Calculated properties

We ran r2SCAN on Mn3Pd3Ge2 (space group P-62m) and found that its total spin moment per formula unit is 11.99 μB.
We ran PBEsol on MoTiPb₂O₆ (space group Fm3̄m, no. 225) (remark: doubtful) and found that its total spin moment per formula unit is 0.50 μB.
When NaCl (space group Cmmm, no. 65) is calculated with r2SCAN, the total spin moment per formula unit is 0.00 μB.
When NaKCsSb (space group P3̄m1, no. 164) is calculated with HSEsol, the total spin moment per formula unit is 0.00 μB.
We ran PBEsol on In₄AuCo₇ (space group P6̄m2, no. 187) (remark: another spin order may be lower) and found that its total spin moment per formula unit is 9.41 μB.
When NiFe₅ (space group P1̄, no. 2) is calculated with r2SCAN (remark: another spin order may be lower), the total spin moment per formula unit is 14.69 μB.
We ran r²SCAN+U on CrMgRb₂F₆ (space group I4/mmm, no. 139) and found that its total spin moment per formula unit is 4.0 μB.
When NiPt₂Ge (space group I4/mcm, no. 140) is calculated with r2SCAN, the total spin moment per formula unit is 0.00 μB.
We ran HSE06 on CsCu3O2 (space group P-3m1) and found that its total spin moment per formula unit is 0.00 μB.
We ran r²SCAN+D4 on dimorphite (As₄S₃) (space group Pnma, no. 62) and found that its total spin moment per formula unit is 0.00 μB.
When CdMg₂As₂ (space group Pm, no. 6) is calculated with r²SCAN+rVV10, the total spin moment per formula unit is 0.00 μB.
When Sn₂Mo₃Ti (space group Pmm2, no. 25) is calculated with r2SCAN, the total spin moment per formula unit is 0.00 μB.
We ran WC on spinel CdCr2Se4 (space group Fd-3m) and found that its total spin moment per formula unit is 6.00 μB.
We ran r²SCAN+rVV10 on PuSrBr₆ (space group R3̄, no. 148) and found that its total spin moment per formula unit is 4.0 μB.
We ran r2SCAN on CuGaMoO5 (space group Pc) and found that its total spin moment per formula unit is 0.00 μB.
We ran r2SCAN on Sn₂Mg₄Sr (space group P4₂/mnm, no. 136) and found that its total spin moment per formula unit is 0.00 μB.
We ran r²SCAN+U on Ni₃Mo₂O₁₁Te (space group C2/m, no. 12) and found that its total spin moment per formula unit is 0.00 μB.
When AlGaO₃ (space group R32, no. 155) is calculated with r2SCAN, the total spin moment per formula unit is 0.00 μB.
When Co5Pt4Ni (space group Pmmm) is calculated with PBEsol, the total spin moment per formula unit is 11.09 μB.
We ran r²SCAN+rVV10 on tetragonal CrKF₃ and found that its total spin moment per formula unit is 0.00 μB.
When TaNBr2 (space group P21/m) is calculated with HSE06, the total spin moment per formula unit is 0.00 μB.
When Zr₃HfO₈ (space group P4̄3m, no. 215) is calculated with r2SCAN, the total spin moment per formula unit is 0.00 μB.
We ran r²SCAN+rVV10 on NiSO4·H2O (space group C2/c) (remark: the magnetic order is undecided) and found that its total spin moment per formula unit is 2.00 μB.
When La2YAlC (space group P4/mmm) is calculated with r2SCAN, the total spin moment per formula unit is 0.00 μB.